TlBe2Hf2 (Cmmm) by DFT-r2SCAN → σ_abs/V for a small spherical nanoparticle in water at λ = 400–700 nm 13 μm²/μm³, σ_abs/V for a small spherical nanoparticle in water at λ = 700–1350 nm 5.7 μm²/μm³